First-principles data

Task: estimate the r2SCAN with HSE06 band edges result for a Cl_Se center in RuAsSe in P2₁, monoclinic (Wyckoff position 2a at (0.35, 0.88, 0.88), chemical potentials most favourable to the defect) (remark: further charges may be stable).
Answer: formation energy with Fermi level at valence band top (charge +1) 0.11 eV and formation energy with Fermi level at valence band top (charge 0) 1.49 eV